First-principles data

Calculations on hexagonal Pd2Ge [P-62m] with r²SCAN yield a percent change of axes for 1 percent of volume (a) of 0.20 and a percent change of axes for 1 percent of volume (c) of 0.59.
With r2SCAN+rVV10, we obtain for wurtzite magnesium telluride a percent change of axes for 1 percent of volume (a) of 0.34 and a percent change of axes for 1 percent of volume (c) of 0.33.